Computed values

Within vdW-DF3-opt2, Zr2TiNb6 (Fmmm) is found to have a unit cell volume of 670.2 Å³, a number of atoms in the cell of 36 and a volume per atom of 18.62 Å³.
Within SevenNet-0+D3(BJ) (machine-learned potential), H2HgNCl (Pmma) is found to have a volume of the unit cell of 153.9 Å³ and a number of formula units Z of 2.
Within DFT-PBE, ZrSiH3 (#63) is found to have a volume of the unit cell of 195.5 Å³ and a number of formula units Z of 4.
RuAsTe (#14) was studied in DFT-r2SCAN, where its conventional cell volume equals 239.0 Å³, its number of atoms in the cell equals 12 and its volume per atom equals 19.92 Å³.
TiFe3Rh4 (#123) was studied in DFT-r2SCAN, where its conventional cell volume equals 109.4 Å³, its number of atoms in the cell equals 8 and its volume per atom equals 13.67 Å³.
Within DFT-r2SCAN, FeN (#139) is found to have a conventional cell volume (4 atoms) of 35.77 Å³.
Within DFT-r2SCAN, Bi14RuO24 (I-4) is found to have a unit cell volume of 1338 Å³, a number of atoms in the cell of 78 and a volume per atom of 17.16 Å³.
KLaTi2O6 (I-42m) was studied in DFT (LDA), where its cell volume V (20 atoms) equals 228.5 Å³.